RbPbIrH6 [F-43m]
functional: r2SCAN+rVV10
volume of the conventional unit cell (36 atoms): 477.2 Å³

ScLu3S4F4 [No. 107]
functional: HSE06
volume of the conventional unit cell: 361.0 Å³
number of atoms in the cell: 24

AlGa2 [No. 65]
functional: r²SCAN
unit cell volume (Z = 4): 202.9 Å³

Al9Nb2Ti [No. 12]
functional: SevenNet-0 (machine-learned potential)
unit cell volume (Z = 2): 384.1 Å³

Cu3HfS4 [No. 215]
functional: HSE06
volume of the unit cell: 180.0 Å³
number of formula units Z: 1

ScInN2 [P3m1]
functional: PBE
unit cell volume: 147.4 Å³
number of atoms in the cell: 12
volume per atom: 12.28 Å³

TiFe [Pm-3m]
functional: PBEsol
unit cell volume (2 atoms): 24.71 Å³
volume per atom: 12.36 Å³

ZnPtPdLa [No. 160]
functional: r²SCAN
unit cell volume (hexagonal axes, Z = 3): 246.7 Å³

rock-salt scandium monoantimonide
functional: r²SCAN
unit cell volume (Z = 4): 203.6 Å³

GaAl3Mn2Ti2 [No. 107]
functional: r²SCAN
remark: doubtful
cell volume V: 238.6 Å³
number of atoms in the cell: 16

AuRe4Ta6 [No. 139]
functional: r²SCAN
conventional cell volume: 366.5 Å³
number of atoms in the cell: 22
volume per atom: 16.66 Å³

Ir4KB4 [No. 86]
functional: PBE
cell volume (18 atoms): 235.8 Å³

KWO2N [Pma2]
functional: r2SCAN+rVV10
cell volume V (Z = 2): 123.6 Å³

SnCuNi2 [No. 139]
functional: SCAN+rVV10
unit-cell volume (Z = 2): 101.5 Å³
volume per atom: 12.69 Å³

AlB2-type titanium diboride [No. 191]
functional: PBE
cell volume V (Z = 1): 25.66 Å³

ZnGeN2 (zinc germanium dinitride) [No. 187]
functional: vdW-DF-cx
unit cell volume (4 atoms): 51.80 Å³

Be3Nb2B [No. 187]
functional: r²SCAN
unit cell volume (Z = 1): 64.44 Å³
volume per atom: 10.74 Å³

Ru7Ir [No. 225]
functional: GFN1-xTB (tight binding)
cell volume V (Z = 4): 452.6 Å³

Mg2Na4SiAs4 [No. 121]
functional: r²SCAN
unit cell volume: 513.0 Å³
number of atoms in the cell: 22

InCaAs [No. 194]
functional: r²SCAN
unit cell volume (6 atoms): 153.8 Å³

HfHg2Cl6 [No. 12]
functional: HSE06+D3
cell volume (18 atoms): 527.2 Å³

Mg4S3Te [No. 115]
functional: r²SCAN
unit-cell volume: 200.0 Å³
number of formula units Z: 1

RbUReO6 [Imm2]
functional: r2SCAN+U
unit cell volume (36 atoms): 612.4 Å³

Ca2Mn3As2O2 [I-4m2]
functional: r²SCAN
unit cell volume (Z = 2): 290.3 Å³